Computed values

At the HSE06 level, orthorhombic beryllium silicon nitride shows a volume of the unit cell of 132.5 Å³ and a number of atoms in the cell of 16.

According to MACE-MPA-0+D3(BJ) (machine-learned potential), SbPS (P1) (remark: doubtful: it relaxed to a cell whose proportions differ from the given one's by over 8%) has a volume of the unit cell (6 atoms) of 144.3 Å³.

According to PET-MAD-S 1.6 (machine-learned potential), In2GaP3 (Imm2) has a volume of the unit cell of 285.3 Å³, a number of formula units Z of 2 and a volume per atom of 23.77 Å³.

At the PBE level, KAg2SbS3 (P-1) shows a volume of the unit cell of 727.4 Å³ and a number of formula units Z of 4.

According to r2SCAN+rVV10, Ba4GeAs4 (P-43n) has a volume of the unit cell of 2405 Å³, a number of formula units Z of 8 and a volume per atom of 33.40 Å³.

According to PBE, chalcopyrite ZnGeP2 (I-42d) has a volume of the unit cell of 331.4 Å³ and a number of formula units Z of 4.

According to PBEsol, ScTiPt (P-62m) has a volume of the unit cell (9 atoms) of 162.7 Å³ and a volume per atom of 18.08 Å³.

According to r2SCAN+rVV10, La4PtSe3 (Cmmm) has a volume of the unit cell of 452.8 Å³ and a number of formula units Z of 2.

According to r2SCAN+rVV10, Cs2S8O25 (P1) has a volume of the unit cell of 595.0 Å³, a number of formula units Z of 1 and a volume per atom of 17.00 Å³.

At the r2SCAN level, Zr2Pd2Sn (P4/mbm) shows a volume of the unit cell (Z = 2) of 193.2 Å³.

At the r2SCAN level, K2HgSnSe4 (I-42m) shows a volume of the unit cell of 464.8 Å³ and a number of atoms in the cell of 16.

According to PBEsol, Ba4SO3 (Cmce) has a volume of the unit cell (Z = 4) of 736.9 Å³.

At the r2SCAN+D3(BJ) level, TiW2ReS8 (Pmm2) shows a volume of the unit cell of 214.5 Å³, a number of formula units Z of 1 and a volume per atom of 17.88 Å³.

At the PBE level, Sc3BN4 (Cmc21) shows a volume of the unit cell (32 atoms) of 370.9 Å³.

At the r2SCAN+rVV10 level, Y2ScNi2Bi5 (Pm) shows a volume of the unit cell (20 atoms) of 512.6 Å³ and a volume per atom of 25.63 Å³.

According to MACE-MPA-0 (machine-learned potential), MnPtO4 (I41md) has a volume of the unit cell (24 atoms) of 260.9 Å³.

At the PET-MAD-S 1.6 (machine-learned potential) level, NiTe2 (nickel ditelluride) (Pa-3) shows a volume of the unit cell of 263.1 Å³ and a number of atoms in the cell of 12.

According to PBEsol, LiSrCuCl6 (P312) has a volume of the unit cell of 209.8 Å³ and a number of atoms in the cell of 9.

According to r2SCAN+rVV10, AuTe2I (Pmma) has a volume of the unit cell (8 atoms) of 273.0 Å³.

According to PET-OMAD-S (machine-learned potential), MgZnSeTe (Cc) has a volume of the unit cell (16 atoms) of 435.7 Å³.

According to PBEsol, GeSiO4 (Pmn21) has a volume of the unit cell of 103.1 Å³ and a number of formula units Z of 2.

According to PBE, B1 table salt has a volume of the unit cell (Z = 4) of 184.5 Å³.

At the PBE level, C3Si5 (P3m1) shows a volume of the unit cell of 98.90 Å³ and a number of atoms in the cell of 8.

According to SevenNet-l3i5+D3(BJ) (machine-learned potential), PN2F5 (P1) (remark: doubtful: it relaxed to a cell whose proportions differ from the given one's by over 8%) has a volume of the unit cell (8 atoms) of 140.8 Å³.

At the SCAN level, Li3Au (Fm-3m) shows a volume of the unit cell (Z = 4) of 237.2 Å³.

At the PET-OMAD-S (machine-learned potential) level, LiPbAlAs2 (Pmmm) shows a volume of the unit cell of 127.4 Å³, a number of atoms in the cell of 5 and a volume per atom of 25.49 Å³.

According to r2SCAN, Rb2YH5 (I4mm) (remark: doubtful: it relaxed to a cell whose proportions differ from the given one's by over 8%) has a volume of the unit cell of 464.2 Å³ and a number of formula units Z of 2.

At the SevenNet-0 (machine-learned potential) level, Zr5IrGa2 (I4/mmm) (remark: doubtful: it relaxed to a cell whose proportions differ from the given one's by over 8%) shows a volume of the unit cell (16 atoms) of 314.3 Å³.

At the PBEsol level, delafossite ScAgO2 (R-3m) shows a volume of the unit cell (hexagonal axes, Z = 3) of 162.9 Å³.

At the r2SCAN+U level, Li2Ag2Bi2NiO8 (P2/m) shows a volume of the unit cell (15 atoms) of 227.1 Å³ and a volume per atom of 15.14 Å³.

According to PBEsol, K3RbBeAs2 (R3m) has a volume of the unit cell (hexagonal axes) of 722.2 Å³, a number of atoms in the cell of 21 and a volume per atom of 34.39 Å³.

According to PBEsol, MnCuFe3Al3 (Imm2) has a volume of the unit cell (Z = 2) of 185.7 Å³.